Calculated properties

crystal; symmetry; theory; result
rhombohedral bismuth molybdenum fluoride BiMoF₆; R3̄; r2SCAN+U; "conventional cell volume (hexagonal axes, Z = 3) 389.5 Å³; volume per atom 16.23 Å³"
cubic Pt-Ag compound PtAg₄; Im3̄m; PET-OMat-S (machine-learned potential); "conventional cell volume (Z = 2) 228.9 Å³; volume per atom 22.89 Å³"
hexagonal Ca-Pt-Cu compound CaPtCu₄; P6̄m2; DFT (PBEsol); "conventional cell volume (Z = 1) 90.59 Å³; volume per atom 15.10 Å³"
hexagonal gadolinium nickel aluminum oxide Gd₃NiAlO₇; P6₃; DFT (r2SCAN); "conventional cell volume 298.1 Å³; number of atoms in the cell 24"
hexagonal tungsten beryllium boride WBeB; P6̄m2; DFT (PBEsol); "conventional cell volume 27.48 Å³; number of atoms in the cell 3; volume per atom 9.160 Å³"
orthorhombic W-Ag compound W₇Ag; Cmmm; PET-OMat-S (machine-learned potential); "conventional cell volume 261.4 Å³; number of atoms in the cell 16"
griceite (LiF); -; r2SCAN+rVV10; conventional cell volume (Z = 4) 62.72 Å³
orthorhombic Mo-Pt compound MoPt₅; Cmmm; DFT (PBEsol); conventional cell volume (Z = 2) 179.9 Å³
rhombohedral Li₂ZrTeO₆; R3; SevenNet-0 (machine-learned potential); "conventional cell volume (hexagonal axes) 334.8 Å³; number of atoms in the cell 30"
TlAlCl4; I4/mcm; PET-MAD-S 1.6 (machine-learned potential); "conventional cell volume 621.5 Å³; number of atoms in the cell 24"
tetragonal Ta-W-Ni compound Ta₅W₄Ni; P4/mmm; HISS; "conventional cell volume 162.5 Å³; number of atoms in the cell 10"
cubic nickel tin germanide Ni₂SnGe₃; Pn3̄m; DFT (PBEsol); "conventional cell volume (12 atoms) 197.0 Å³; volume per atom 16.42 Å³"